First-principles data

Within DFT (r2SCAN), InAuPt2 (space group Pmmm, no. 47) is found to have a 5d orbital population per Pt atom (occupied states) of 9.1, a normalized first moment of the occupied Pt 5d projected density of states about EF of -3.06 eV, a 5d orbital population per Au atom (occupied states) of 9.7, a normalized first moment of the occupied Au 5d projected density of states about EF of -4.40 eV, a 5s orbital population per In atom (occupied states) of 1.0 and a normalized first moment of the occupied In 5s projected density of states about EF of -7.13 eV. YMoN3 (space group C2/c) was studied in DFT (r2SCAN), where its formation energy equals -1.12 eV per atom. Within hybrid DFT (HSE06), a nitrogen–magnesium defect pair (NO–MgZn) in IGZO (space group P2/m, no. 10) (long-range-ordered alloy) (remark: Mg_Zn–N_O(+5) has rearranged away from the named sites; Mg_Zn–N_O(+5) may not be converged) is found to have a magnetic moment (q = +5) of 0 Bohr magnetons. Y4NiPd (space group C2/c) was studied in DFT (r2SCAN), where its CIELAB lightness L* equals 75, its a* value equals 2, its b* coordinate in CIELAB colour space equals 2 and its chroma C* equals 3. An aluminum substitutional on tin (AlSn) in SnTe3O8 (space group Ia-3, no. 206) was studied in r²SCAN with HSE06 band edges (remark: further charges may be stable), where its acceptor level (1-/0) above Ev equals 0.98 eV and its acceptor level (1-/0) below Ec equals 3.67 eV. Within r²SCAN+rVV10, CuAuHg (space group F-43m) is found to have a formation energy of 0.12 eV per atom. Within r²SCAN with HSE06 band edges, Mn vacancy in MnP4 (space group Cc) (site 4a at 0.22 0.23 0.22) (remark: further charges may be stable) is found to have a number of unpaired electrons in the 0 charge state of 1, a number of unpaired electrons in the -1 charge state of 0.00 and a number of unpaired electrons in the -2 charge state of 1. ilmenite nickel titanate (based on the r²SCAN + U crystal structure) was studied in r²SCAN with its own U and V, where its spin moment per Ni atom equals 1.76 Bohr magnetons. Measurements on NiTiO3 (R-3) find an ordered moment of 2.3 μB (for Ni, neutron diffraction).